Computed values

Boltzmann equation in r2SCAN+rVV10 predicts that W2SiS6 [P-3m1] (temperature: 300) has a mean lattice thermal conductivity at 300 K by the Boltzmann equation in r2SCAN of 84.96 W/(m K), a lattice thermal conductivity in its worst direction at 300 K by the Boltzmann equation in r2SCAN of 1.21 W/(m K), a ratio of the lattice thermal conductivity in r2SCAN with dispersion forces at 300 K in the best direction to that in the worst of 104.6, a mean width of the phonons, as a share of their frequency, in r2SCAN with dispersion forces at 300 K of 0.4 % and a share of the lattice thermal conductivity that is tunnelling between modes at 300 K by the Boltzmann equation in r2SCAN of 0.13 %. Boltzmann equation in r2SCAN predicts that orthorhombic AlC$_2$P [Pmc2$_1$] (temperature: 300, grain: 20) has a mean lattice thermal conductivity at 300 K by the Boltzmann equation in r2SCAN of 265.75 W/(m K), a lattice thermal conductivity in its worst direction at 300 K by the Boltzmann equation in r2SCAN of 229.31 W/(m K), a ratio of the best direction's lattice thermal conductivity to the worst's at 300 K by the Boltzmann equation in r2SCAN of 1.36, a mean width of the phonons, as a share of their frequency, at 300 K by the Boltzmann equation in r2SCAN of 0.20 %, a share of the lattice thermal conductivity that is tunnelling between modes at 300 K by the Boltzmann equation in r2SCAN of 0.00 % and a mean lattice thermal conductivity in r2SCAN at 300 K in grains of 20 nm of 24.4 W/(m K). Boltzmann equation in r2SCAN+rVV10 predicts that tetragonal ZnBeSe$_2$ [I-42d] (temperature: 300) has a mean lattice thermal conductivity at 300 K by the Boltzmann equation in r2SCAN of 18.61 W/(m K), a lattice thermal conductivity in r2SCAN with dispersion forces at 300 K in the worst direction of 18.2 W/(m K), a ratio of the best direction's lattice thermal conductivity to the worst's at 300 K by the Boltzmann equation in r2SCAN of 1.03, a mean width of the phonons, as a share of their frequency, at 300 K by the Boltzmann equation in r2SCAN of 0.50 % and a share of the lattice thermal conductivity that is tunnelling between modes at 300 K by the Boltzmann equation in r2SCAN of 0.92 %.